DFT results

K2AgAs in Cmcm; r2SCAN and r2SCAN+rVV10; highest polar longitudinal optical phonon frequency 241 cm-1
Cd2Si2AsP3 in C2; r²SCAN; highest polar longitudinal optical phonon frequency 497 cm-1
Rb2LiFeF6 in Fm-3m; r2SCAN+U and HSE06; highest polar longitudinal optical phonon frequency 512 cm-1
Ho(TeO3)Cl in Pnma; r²SCAN; highest polar longitudinal optical phonon frequency 851 cm-1
CsUF6 in R-3; r2SCAN+U and HSE06; highest polar longitudinal optical phonon frequency 568 cm-1
Li2NbF6 in P-31m; r2SCAN and HSE06; highest polar longitudinal optical phonon frequency 661 cm-1
Ba4HfO6 in R-3c; r²SCAN; highest polar longitudinal optical phonon frequency 506 cm-1
ZnAlF5·2H2O in Imma; r²SCAN; highest polar longitudinal optical phonon frequency 3672 cm-1
SrBiO2Br in Cmcm; r²SCAN; highest polar longitudinal optical phonon frequency 583 cm-1